DFT results

With r²SCAN, we obtain for K2Al2As2O7 (P-3m1) a r2SCAN band gap without spin-orbit coupling of 4.81 eV. With r²SCAN, we obtain for W₃Nb₂ (I4/mmm) a C_abs/V of a small sphere in water (400–700 nm) of 11 μm²/μm³ and a C_abs/V of a small sphere in water (700–1350 nm) of 4.3 μm²/μm³. With r²SCAN, we obtain for Ba₃P₂O₈ (R3̄m) a centre wavenumber of the strongest Raman band of 927 1/cm, a % of total integrated Raman intensity in the dominant peak of 38, a scattering efficiency of the most intense Raman band of 56 ×10⁻⁹ per cm per sr, a total Raman scattering efficiency of 150 ×10⁻⁹ per cm per sr and a ⟨ε∞⟩ of 3.11. Calculations on Sc3Cu3GeSi2 (P-62m) with r²SCAN yield a ħω_p of 2.18 eV, a root mean square (RMS) electron velocity on the Fermi surface of 4.19 ×10⁵ m/s, a ρ0λ product of 44.8 ×10⁻¹⁶ Ω m², a min. plasma freq. of 1.76 eV, a ħω_p (max) of 2.83 eV and a ρλ along the most favorable axis of 27.3 ×10⁻¹⁶ Ω m². Calculations on Sr3AgPtO6 (R-3c) with r²SCAN yield a mean Ag on-site force constant of 83 N/m, a mean Sr on-site force constant of 106 N/m, a mean Pt on-site force constant of 706 N/m and a mean O on-site force constant of 147 N/m. With r²SCAN, we obtain for Ca2LaGa3 (Cmmm) a lanthanum electric field gradient (Vzz) of -2.81 ×10²¹ V/m², a ηQ(La) of 0.48, a magnitude of CQ(La) of 14.0 MHz and a highest zero-field quadrupole resonance frequency of the La nuclei of 2.92 MHz. Calculations on SnPb₄Te₅ (I4/mmm) with HSE yield a heat of formation of -0.4 eV atom⁻¹. Calculations on the (010) face of Hg₃S₂Te (Cc) (slab thickness = 13.0 Å) with HSEsol yield a calculated band-gap energy of 1.0 eV. Calculations on Cr₅NiS₈ (P1̄) with r²SCAN yield a net spin moment of 1.0 μB per atom. With r²SCAN+rVV10, we obtain for the cubic HfB₁₂(110)/orthorhombic Si₂N₂O(110) interface a minimum interfacial distance of 1.52 Å and a potential step due to the interface dipole of 0.434 eV. With r²SCAN, we obtain for AlGaAu (P4/nmm) a C_abs/V of a small sphere in water (400–700 nm) of 17 μm²/μm³ and a C_abs/V of a small sphere in water (700–1350 nm) of 3.7 μm²/μm³. With r²SCAN, we obtain for Zn₅Au₁₂Sr₂ (R3̄m) an electronic density of states at the Fermi level N(EF) of 0.33 per eV per atom. With r²SCAN+DMFT at 600 K with a fixed double counting, paramagnetic, we obtain for GaCo₃Ge₂ (P6/mmm) (double counting: fixed, bands: r2scan, kelvin: 600) a charge gap of the paramagnetic DMFT solution of 0.0 eV, a DMFT mass renormalization of 1.50, a maximum persistent local magnetic moment along one axis in the paramagnetic state (DMFT) of 0.27 μB and a largest DMFT instantaneous local moment m_inst along the spin quantisation axis of 1.39 μB. With r²SCAN+rVV10, we obtain for a neutral Bi monovacancy (VBi) in alpha-Bi₂Mg₃ (P3̄m1) (Bi-rich) a ΔEf of 2.2 eV. Calculations on Sr2BiCuO6 (C2/m) with HSE yield a calculated band-gap energy of 2.1 eV. Calculations on C₉H₁₃N₄NdO₉ (P1̄) with r²SCAN+rVV10 yield an elastic constant C11 of 39.3 GPa, an elastic constant C12 of 28.0 GPa, an elastic constant C13 of 26.6 GPa, an elastic constant C22 of 82.6 GPa, an elastic constant C23 of 24.0 GPa and an elastic constant C33 of 73.0 GPa. With r²SCAN+U, we obtain for Sr3Cr2O6 (I4/mmm) (at 600 K) a grain-interior phonon thermal conductivity parallel to a at 100 nm grain size of 2.8 W/(m K), a phonon thermal conductivity in the b direction inside one 100 nm grain of 2.8 W/(m K) and a c-axis lattice thermal conductivity of a single 100 nm grain of 1.5 W/(m K). With GGA-PBEsol, we obtain for NiSrSiN (P4/nmm) an average volume per atom of 15 Å³ per atom. With GGA-PBEsol, we obtain for the (001) face of NiTaB₂ (Pnma) (spin polarization neglected) a surface energy per unit area of 2.8 J m⁻². Calculations on AgPS (Pnma) ((001) in-plane biaxial strain of +2.4%) with HSE yield a calculated minimum vertical band gap of 0.870 eV, an energy relative to the unstrained structure of 5.722 meV/atom and a mean in-plane stress σ∥ (positive = tensile) of 1.752 GPa. Calculations on Ca2LaSiN (P4/mmm) with r²SCAN yield a heat of formation of -1.0 eV atom⁻¹. With rMS-RPBEl, we obtain for a two-dimensional crystal of HfSn₂SiO₆ (R3) (2L) (remark: doubtful) a surface electron affinity of 2.1 eV. Calculations on Sc5ZrRu6 (Immm) with r²SCAN yield a ⟨ε2^inter⟩ (800–2500 nm) of 11. With GGA-PBEsol, we obtain for CuV2O6 (P-1) (remark: without LO-TO splitting) a highest Γ-point phonon frequency of 943 1/cm. Calculations on Pt₃Ca₃Si (C2/m) with r²SCAN yield a ⟨q_Bader⟩(Ca) of 1.39 e, a ⟨q_Bader⟩(Pt) of -1.69 e and a ⟨q_Bader⟩(Si) of 0.91 e. Calculations on Ag₂PtSr₂ (Cmcm) with r²SCAN yield an interband imaginary permittivity ε″ at 0.5 eV of 36, an interband imaginary permittivity ε″ at 0.75 eV of 27, an interband imaginary permittivity ε″ at 1 eV of 16, an interband imaginary permittivity ε″ at 1.25 eV of 14, an interband imaginary permittivity ε″ at 1.5 eV of 13 and an interband imaginary permittivity ε″ at 2 eV of 8.7. With HSE, we obtain for AlCuNb₄ (I422) a wavenumber of the lowest-lying optical phonon at the Brillouin zone centre (negative if imaginary) of 86.83 1/cm. With r²SCAN, we obtain for AuLaS₂ (Pbcm) a me* along c of 0.29 mₑ, an effective mass of electrons along the crystallographic b axis of 0.51 mₑ and a me* along a of 3.5 mₑ. Calculations on MoYO₃ (Pnma) with r²SCAN+U shifted to the HSE06 gap yield a direct absorption edge (α = 1 μm⁻¹) of 3.16 eV, a calculated absorption onset relative to the band gap of 0.30 eV, a direct absorption edge (α = 10 μm⁻¹) of 3.50 eV, an optical absorption coefficient for vertical transitions at a wavelength of 589 nm of 0.00 per μm and an ideal solar cell efficiency for a 0.5 μm thick absorber with direct absorption only of 3.6 %. With r²SCAN+rVV10, we obtain for C₁₅H₁₂N₄S (P1̄) a sulfur electric field gradient (Vzz) of 20.7 ×10²¹ V/m², a ηQ(S) of 0.75, a magnitude of CQ(S) of 34.8 MHz and a highest zero-field quadrupole resonance frequency of the S nuclei of 18.9 MHz. With r²SCAN, we obtain for Gd₂O₂Te (I4/mmm) a Te 5s electron count per atom (filled states) of 1.7, an occupied Te 5s band centre relative to the VBM of -10.42 eV, a Te 5p electron count per atom (filled states) of 4.7 and an occupied Te 5p band centre relative to the VBM of -1.87 eV. With r²SCAN, we obtain for RhCoAs (P4/nmm) a mean Co spin magnetic moment including the spin polarization it induces of 0.84 μB.